Calculated properties

We ran r2SCAN on La6Fe9Al5 [#140] and found that its average Bader volume of La is 27.9 Å^3, its average Bader volume of Fe is 15.3 Å^3 and its average Bader volume of Al is 21.8 Å^3.
When titanium incorporated on the aluminum sublattice next to fluorine incorporated on the oxygen sublattice in α-aluminum(III) oxide is calculated with HSE06, the Eb (p-type limit, EF = Ev, energy released on pairing) is -0.52 eV, the Eb (EF = Ev + Eg/2, energy released on pairing) is 0.06 eV, the Eb (n-type limit, EF = Ec, energy released on pairing) is 0.83 eV and the Eb (neutral defects, energy released on pairing) is 2.63 eV.
We ran r2SCAN on a (0 0 1)-oriented surface of UPtGe [#44] (terminated by a half-occupied layer of Pt over U) and found that its electron work function is 3.8 eV.
We ran HSE06 + spin-orbit coupling on p-type transport in MgHfN2 [#166] and found that its Seebeck coefficient α for a doping density of 1e+18/cm³ at room temperature is 494 μV/K, its Seebeck coefficient α for a doping density of 1e+19/cm³ at room temperature is 307 μV/K, its Seebeck coefficient α for a doping density of 1e+20/cm³ at room temperature is 175 μV/K and its Seebeck coefficient α for a doping density of 1e+21/cm³ at room temperature is 75 μV/K.